| Compound | Space group | Method | Result |
|---|---|---|---|
| In$_2$BP$_3$O$_{12}$ | P6$_3$/m | DFT-r2SCAN | volume of the conventional unit cell (Z = 2) 455.0 Å³ |
| VNb | Pmm2 | DFT-r2SCAN | volume of the conventional unit cell (8 atoms) 125.7 Å³ |